{"compound": "Ti2Co3Pt3", "space_group": "Pmmm", "method": "r2SCAN", "ΔE_hull [meV atom⁻¹]": 6, "cohesive energy per atom [eV atom⁻¹]": 5.70, "DOS at the Fermi level [per eV per atom]": 0.30, "bare Sommerfeld coefficient [mJ/(mol K²)]": 5.60, "calculated density [g/cc]": 13.28, "formation enthalpy with spin-orbit coupling [eV atom⁻¹]": -0.624}
{"compound": "La2CoGaSn", "space_group": "P4/mmm", "method": "r2SCAN", "ΔE_hull [meV atom⁻¹]": 162, "cohesive energy per atom [eV atom⁻¹]": 4.27, "DOS at the Fermi level [per eV per atom]": 0.48, "bare Sommerfeld coefficient [mJ/(mol K²)]": 5.60, "calculated density [g/cc]": 6.83, "formation enthalpy with spin-orbit coupling [eV atom⁻¹]": -0.530}
{"compound": "Ag2Au2Bi", "space_group": "C2/m", "method": "r2SCAN", "ΔE_hull [meV atom⁻¹]": 105, "cohesive energy per atom [eV atom⁻¹]": 2.93, "DOS at the Fermi level [per eV per atom]": 0.25, "bare Sommerfeld coefficient [mJ/(mol K²)]": 2.90, "calculated density [g/cc]": 13.71, "formation enthalpy with spin-orbit coupling [eV atom⁻¹]": 0.075}
{"compound": "Cr8La21C12Sb7", "space_group": "Fm-3m, #225", "method": "r2SCAN", "ΔE_hull [meV atom⁻¹]": 0.0, "cohesive energy per atom [eV atom⁻¹]": 5.26, "DOS at the Fermi level [per eV per atom]": 0.64, "bare Sommerfeld coefficient [mJ/(mol K²)]": 72.5, "calculated density [g/cc]": 6.32, "formation enthalpy with spin-orbit coupling [eV atom⁻¹]": -0.682}
{"compound": "WAmO4", "space_group": "C2/c, #15", "method": "r2SCAN+U", "ΔE_hull [meV atom⁻¹]": 20, "DOS at the Fermi level [per eV per atom]": 0.12, "bare Sommerfeld coefficient [mJ/(mol K²)]": 1.68, "calculated density [g/cc]": 10.43}
{"compound": "CoScC2", "space_group": "P4/nmm, #129", "method": "r2SCAN", "ΔE_hull [meV atom⁻¹]": 9, "cohesive energy per atom [eV atom⁻¹]": 6.34, "DOS at the Fermi level [per eV per atom]": 0.11, "bare Sommerfeld coefficient [mJ/(mol K²)]": 1.08, "calculated density [g/cc]": 5.31}
{"compound": "AuInGa3", "space_group": "P21/m", "method": "r2SCAN", "ΔE_hull [meV atom⁻¹]": 114, "cohesive energy per atom [eV atom⁻¹]": 2.91, "DOS at the Fermi level [per eV per atom]": 0.35, "bare Sommerfeld coefficient [mJ/(mol K²)]": 4.15, "calculated density [g/cc]": 8.49, "formation enthalpy with spin-orbit coupling [eV atom⁻¹]": -0.059}
{"compound": "Bi2Y5", "space_group": "C2/c, #15", "method": "r2SCAN+rVV10", "ΔE_hull [meV atom⁻¹]": 82, "cohesive energy per atom [eV atom⁻¹]": 4.43, "DOS at the Fermi level [per eV per atom]": 0.53, "bare Sommerfeld coefficient [mJ/(mol K²)]": 8.68, "calculated density [g/cc]": 6.62, "formation enthalpy with spin-orbit coupling [eV atom⁻¹]": -0.575}